Simulation summary

| crystal | symmetry | functional | ε2^inter(0.5 eV) | ε2^inter(0.75 eV) | ε2^inter(1 eV) | ε2^inter(1.25 eV) | ε2^inter(1.5 eV) | ε2^inter(2 eV) |
|---|---|---|---|---|---|---|---|---|
| AsSc8Se3Te4 | R-3m | r2SCAN | 51 | 12 | 7.3 | 11 | 16 | 6.2 |
| AuPdZn | I4mm | r2SCAN | 86 | 49 | 31 | 20 | 13 | 8.1 |